Calculated properties

Crystal  Space group  Functional  Result
Bi7AsSe4  P3m1  PBE+D3(BJ)  volume of the conventional unit cell 348.3 Å³; number of formula units Z 1; volume per atom 29.03 Å³
Al2PtRh  P4/mmm  MACE-MPA-0 (machine-learned potential)  unit-cell volume 56.48 Å³; number of atoms in the cell 4
RuIn14LiO24  P-1  r2SCAN meta-GGA  unit-cell volume 516.8 Å³; number of atoms in the cell 40
Y3InN4  Pm-3m  rev-vdW-DF2  unit cell volume 115.2 Å³; number of atoms in the cell 8; volume per atom 14.40 Å³
Ba3HgAl2O5Te  P213  r2SCAN meta-GGA  unit-cell volume (48 atoms) 981.6 Å³
half-Heusler NiTiSb  -  PET-OMAD-S (machine-learned potential)  unit cell volume (Z = 4) 202.4 Å³; volume per atom 16.86 Å³
Au2Pd2Sr3Ge4  Immm  r2SCAN meta-GGA  unit cell volume 500.1 Å³; number of atoms in the cell 22
Ruddlesden-Popper ZrSr2O4  -  DFT (PBEsol)  unit cell volume (14 atoms) 214.0 Å³
AlRu2Sc  P4/mmm  r2SCAN meta-GGA  unit-cell volume (Z = 1) 58.88 Å³
GaInZrY  P4mm  TPSS  unit cell volume 87.38 Å³; number of formula units Z 1
HfWO5  I4mm  PW91  unit cell volume 274.3 Å³; number of formula units Z 2; volume per atom 19.59 Å³
ZnNdPO  R-3m  r2SCAN meta-GGA  cell volume (hexagonal axes) 427.0 Å³; number of atoms in the cell 24
Mg2STe  R3m  PBEsol+D3  volume of the conventional unit cell (hexagonal axes) 329.1 Å³; number of formula units Z 3; volume per atom 27.42 Å³
Ti3Ir2Si3  P-62m  r2SCAN meta-GGA  unit cell volume (Z = 1) 121.8 Å³
CaCu4Zn2  I4/mmm  r2SCAN meta-GGA  unit cell volume 204.4 Å³; number of atoms in the cell 14
TaTiV2O8  Cm  DFT (PBEsol)  unit-cell volume 287.6 Å³; number of formula units Z 2
ZnCs3Cl5  I4/mcm  DFT (PBEsol)  cell volume V (Z = 4) 1196 Å³
LiTi2TaN4  Pmma  r2SCAN meta-GGA  conventional cell volume 152.2 Å³; number of formula units Z 2
AuPtNb2  I4/mmm  DFT (PBEsol)  unit-cell volume (Z = 2) 130.9 Å³
CaLaCuGa  F-43m  vdW-DF-C09  unit cell volume (16 atoms) 373.9 Å³; volume per atom 23.37 Å³
Sn2PdBa3O9  P-3m1  r2SCAN meta-GGA  unit cell volume (Z = 1) 206.2 Å³
ZnMg2O3  Immm  r2SCAN meta-GGA  volume of the unit cell 112.9 Å³; number of atoms in the cell 12; volume per atom 9.410 Å³
EuSrSi4  I-4m2  r2SCAN meta-GGA  unit cell volume 260.5 Å³; number of atoms in the cell 12
CdPb3STe3  R3m  r2SCAN0  volume of the unit cell (hexagonal axes, 24 atoms) 733.7 Å³
ZnIn4Sn  P21/c  r2SCAN meta-GGA  unit-cell volume 611.0 Å³; number of atoms in the cell 24
Sb3AsO6  P-1  r2SCAN+rVV10  unit cell volume 341.2 Å³; number of formula units Z 2
VCu3S3Se  R3m  r2SCAN+SOC  unit-cell volume (hexagonal axes, 24 atoms) 479.3 Å³; volume per atom 19.97 Å³
CaCuP  P63/mmc  r2SCAN meta-GGA  cell volume 109.9 Å³; number of formula units Z 2
Ga6Al2TeSe7  P3m1  SevenNet-l3i5+D3(BJ) (machine-learned potential)  unit cell volume 405.3 Å³; number of atoms in the cell 16
Al2Au2Ni2ZrHf  P3m1  DFT (PBEsol)  conventional cell volume 128.7 Å³; number of atoms in the cell 8
PdPtZr2  Pmn21  HSE06 hybrid DFT  cell volume V (Z = 2) 151.3 Å³
InLa5Te4  I4/m  r2SCAN+rVV10  volume of the conventional unit cell (Z = 2) 683.8 Å³